r2SCAN meta-GGA predicts that LaRhPdSn2 in P21/m has a ⟨q_Bader⟩(La) of 1.60 e, a ⟨q_Bader⟩(Rh) of -1.14 e, a ⟨q_Bader⟩(Pd) of -0.81 e and a ⟨q_Bader⟩(Sn) of 0.17 e.
r2SCAN+rVV10 gives RaFe2Se4 in I4/m (at 300 K) a third-order anharmonic force in classically sampled thermal configurations as a percent of the harmonic force of 20, a four-phonon scattering as a percentage of all scattering of heat-carrying phonons of 19 and a wave-like tunneling share of κ_L in percent of 6.
MACE-MPA-0 (machine-learned potential) gives TiSiO4 in I-4m2 an atomic volume of 10.3 Å^3/atom.
r2SCAN meta-GGA gives Ba2CaCuGa2F14 in C2/c an average phonon frequency of the Ba atoms of 94 1/cm, an average phonon frequency of the Ca atoms of 228 1/cm, an average phonon frequency of the Cu atoms of 212 1/cm, an average phonon frequency of the Ga atoms of 261 1/cm and an average phonon frequency of the F atoms of 292 1/cm.
DFT (PBEsol) gives InAl2GaSb3As in Pm (biaxial ε_∥ = -1%, (001) plane) a theoretical band gap E_g of 0.00 eV.
rVV10 predicts that Hf2N2AtBr in C2/c has a m_h* (harmonic average over directions) of 0.426 m_0, an isotropic shear modulus μ (Hill approximation) of 24.07 GPa, an aggregate Young's modulus Y (VRH) of 60.53 GPa, a Γ-point frequency of the computational cell's topmost phonon branch of 754.3 1/cm, an E_mix (ref. HfNAt and HfNBr, both Pmmn) of -3.187 meV atom⁻¹ and a ν_H of 0.257.
r2SCAN+rVV10 shifted to the HSE06 gap predicts that Rb2PbZn2Se4 in C2/m has a theoretical absorption onset relative to the band gap of 0.67 eV, a direct absorption onset at α = 10 μm⁻¹ of 3.40 eV, an absorption coefficient at 589 nm from direct transitions of 0.00 per μm and a limiting efficiency of a 0.5-micrometre-thick solar cell based on the direct absorption spectrum of 7.3 %.
r2SCAN meta-GGA gives crystalline AlTa on amorphous ZrO2 (remark: a learned potential made the glass; this method failed its lab check) an effective work function (EWF) of 3.820 eV.
r2SCAN+SOC predicts that electrons as charge carriers in Ba3NF3 in P21/m has a 300 K Seebeck coefficient when doped to 1e+18 carriers per cubic centimeter of -512 μV K⁻¹, a 300 K Seebeck coefficient when doped to 1e+19 carriers per cubic centimeter of -314 μV K⁻¹, a 300 K Seebeck coefficient when doped to 1e+20 carriers per cubic centimeter of -127 μV K⁻¹ and a 300 K Seebeck coefficient when doped to 1e+21 carriers per cubic centimeter of -27 μV K⁻¹.
r2SCAN meta-GGA predicts that Sc3Mg2Al in P4/mmm has an unscreened Drude ħω_p of 3.14 eV, a smallest principal value of unscreened ħω_p of 2.92 eV, a lowest volume plasmon energy E_p of 12.75 eV, a plasmonic quality factor −ε_1/ε_2 at 633 nm of 0.20, a percentage of solar radiation absorbed by an opaque slab of 41 % and a fraction of daylight transmitted by a 10-nm-thick film of 26 %.
r2SCAN+SOC predicts that Mn2Pd7Cu2 in Imm2 has a magnetocrystalline anisotropy constant of 0.25 MJ/m³ and a magnetic anisotropy ΔE of 0.13 meV per magnetic atom.
r2SCAN+rVV10 predicts that C14H6N4O7 in P21 has a theoretical smallest direct gap of 1.74 eV.
HSE06 hybrid DFT predicts that Na5BiTe4 in Immm has a theoretical band gap E_g of 1.46 eV.
r2SCAN meta-GGA gives Nb3In in Pm-3n (+1% (110) biaxial strain, out-of-plane dimension fixed) an average nearest-neighbor distance of 2.743 Å, a minimum distance from Nb to its nearest neighbors of 2.656 Å and a distance from Nb to its farthest first-shell neighbor of 3.294 Å.
r2SCAN, on the structure from r2SCAN+rVV10 gives BaB2Se6 in Cmce a high-frequency dielectric constant calculated with r2SCAN of 5.92.
r2SCAN shifted to the HSE06 gap gives Ca2CmSbO6 in Pc a long-wavelength index of refraction of 1.91, an optical dielectric constant of 3.64, a RI at 589 nm of 1.94, a birefringence Δn at long wavelengths of 0.029, a birefringence (λ = 589 nm) of 0.031 and an Abbe value of 48.
r2SCAN+rVV10 gives a film of CuBr(100) [F-43m] on MgGeP2(001) [I-42d] a minimum distance across the interface of 2.16 Å.
HSE06+D3 predicts that rock salt BaSe in Fm-3m has an effective isotropic shear modulus μ of 24.4 GPa, an E_iso of 61.6 GPa, a Poisson's ratio (polycrystalline average) of 0.260, an elastic stiffness constant C11 of 104 GPa, an elastic stiffness constant C12 of 12.2 GPa and an elastic stiffness constant C13 of 12.2 GPa.
the study of a defect (r2SCAN, against HSE06's band edges) predicts that Ni on Cu's site in Li4Cu6Mg2As4S13 in I-42m has a formation energy of the defect with the Fermi level at mid-gap, under growth conditions that favour it of 0.88 eV.
r2SCAN meta-GGA gives NiAs2 in Pbca a nickel 3d density of states at the Fermi energy per eV per nickel atom of 0.15, an arsenic 4s density of states at the Fermi energy per eV per arsenic atom of 0.022 and an arsenic 4p density of states at the Fermi energy per eV per arsenic atom of 0.11.
DFT (PBEsol) gives RuPdZnGa in F-43m (remark: without LO-TO splitting) a maximum zone-center phonon frequency (no LO-TO splitting) of 215 1/cm.
PBE0 gives a complex of fluorine incorporated on the oxygen sublattice and zirconium incorporated on the aluminum sublattice in alpha-Al2O3 in R-3c an E_bind (energy cost of separating the pair) for F_O⁺ + Zr_Al⁺ → (F_O-Zr_Al)²⁺ of -0.51 eV, an E_bind (energy cost of separating the pair) for F_O⁺ + Zr_Al⁰ → (F_O-Zr_Al)⁺ of 0.19 eV, an E_bind (energy cost of separating the pair) for F_O⁺ + Zr_Al⁻ → (F_O-Zr_Al)⁰ of 1.08 eV, an E_bind (energy cost of separating the pair) for F_O⁻ + Zr_Al⁰ → (F_O-Zr_Al)⁻ of 2.08 eV and an E_bind (energy cost of separating the pair) for F_O⁻ + Zr_Al⁻ → (F_O-Zr_Al)²⁻ of 2.40 eV.
r2SCAN+SOC predicts that In2SiTe in I-42d (remark: The undoped crystal's own electrons and holes change the coefficient by 10 μV/K or more up to 10¹⁸ per cm³ at 900 K, and the second set's often at heavier doping and lower temperature too. Those values hang on the gap, and on giving electrons and holes the same relaxation time. r2SCAN usually makes a gap too narrow. HSE06 gives these bands a gap of 0.98 eV) has a σ_aa/τ at zero doping and T = 600 K of 0.0022 ×10¹⁸ per Ω m s, a σ_aa/τ at zero doping and T = 900 K of 0.047 ×10¹⁸ per Ω m s, a ratio of c-axis electrical conductivity to relaxation time at 600 K without doping of 0.0019 ×10¹⁸ per Ω m s and a ratio of c-axis electrical conductivity to relaxation time at 900 K without doping of 0.042 ×10¹⁸ per Ω m s.
HSE06 hybrid DFT gives the HfGe2 (0001) surface in P6222 (21.0 Å thick) a workfunction of 3.74 eV.